Computed values

formula & symmetry & theory & result \\
\hline
B$_2$PSb & R3m, #160 & LDA & cell volume V (hexagonal axes, 12 atoms) 173.3 Å³ \\
MnPtO$_4$ & I4$_1$md, #109 & r²SCAN & cell volume V (24 atoms) 241.2 Å³; volume per atom 10.05 Å³ \\